First-principles data

Formula	Space group	Theory	Remark	Result
rhombohedral ZnHfN2	R-3m, No. 166	r2SCAN meta-GGA	-	unit cell volume (hexagonal axes) 133.0 Å³; number of atoms in the cell 12; volume per atom 11.08 Å³
hexagonal TaN (tantalum nitride)	P6_3mc, No. 186	MACE-MPA-0 (machine-learned potential)	doubtful: it relaxed to a cell whose proportions differ from the given one's by over 8%	volume of the unit cell (Z = 2) 50.65 Å³
tetragonal Sc5Cu4Al	P4/mmm, No. 123	r2SCAN+SOC	-	cell volume 174.6 Å³; number of formula units Z 1; volume per atom 17.46 Å³
Fe3C-type Pt3Si	-	r2SCAN meta-GGA	-	unit cell volume 237.3 Å³; number of formula units Z 4
tetragonal KMg4Bi3	P4/mmm, No. 123	DFT-LDA	-	volume of the conventional unit cell 240.0 Å³; number of atoms in the cell 8
tetragonal Ga2AsSe	P4/mmm, No. 123	r2SCAN+rVV10	-	unit cell volume (Z = 1) 76.92 Å³; volume per atom 19.23 Å³
monoclinic B2ClBr5	Pm, No. 6	HSE06+D3	-	unit-cell volume 271.9 Å³; number of formula units Z 1
monoclinic Ag2CdGeSeTe3	Cm, No. 8	vdW-DF-C09	-	cell volume 489.3 Å³; number of formula units Z 2
trigonal AlSiP	P3m1, No. 156	PBEsol+D3(BJ)	-	conventional cell volume (6 atoms) 120.2 Å³
Sr2AmOsO6	P21/c	r2SCAN meta-GGA	-	volume of the conventional unit cell (Z = 2) 284.2 Å³; volume per atom 14.21 Å³
monoclinic Li2TeI3Br3	Cm, No. 8	HSE06+D3	-	unit cell volume 593.0 Å³; number of formula units Z 2; volume per atom 32.94 Å³
cubic V2MoCu	Fm-3m, No. 225	r2SCAN+SOC	-	unit cell volume (16 atoms) 215.6 Å³
Ca2CdP2	Cmc21	HSE06 hybrid DFT	-	unit cell volume 477.2 Å³; number of formula units Z 4
trigonal Cd4HgZnTe6	P3m1, No. 156	r2SCAN+SOC	-	unit cell volume 409.7 Å³; number of atoms in the cell 12
orthorhombic CIF3 (trifluoroiodomethane)	Cmce, No. 64	r2SCAN+rVV10	-	unit cell volume 782.8 Å³; number of formula units Z 8; volume per atom 19.57 Å³
tetragonal SrCuPtGa2	I-4m2, No. 119	optPBE-vdW	-	unit cell volume 204.1 Å³; number of atoms in the cell 10
orthorhombic ZrPdAl	Imma, No. 74	SevenNet-l3i5 (machine-learned potential)	-	cell volume V 208.9 Å³; number of formula units Z 4
trigonal HoYCu2O4	P-3m1, No. 164	r2SCAN meta-GGA	-	unit-cell volume 121.4 Å³; number of atoms in the cell 8
MgGe(BO3)2	R-3	r2SCAN+U	-	cell volume (hexagonal axes, Z = 3) 261.0 Å³
Cs2CaZnAs2	P-4m2	HISS	-	unit cell volume (6 atoms) 194.5 Å³
monoclinic Sc2Cu2S2TeSe	Cm, No. 8	r2SCAN meta-GGA	-	volume of the unit cell 333.5 Å³; number of formula units Z 2
wurtzite beryllium oxide	-	PBE+D3	-	conventional cell volume 27.71 Å³; number of atoms in the cell 4
PaIr	Cmcm	r2SCAN meta-GGA	-	unit cell volume (Z = 4) 172.5 Å³
monoclinic ordered ZrSe1.5S1.5	Pm, No. 6	rev-vdW-DF2	-	unit-cell volume (8 atoms) 182.2 Å³; volume per atom 22.78 Å³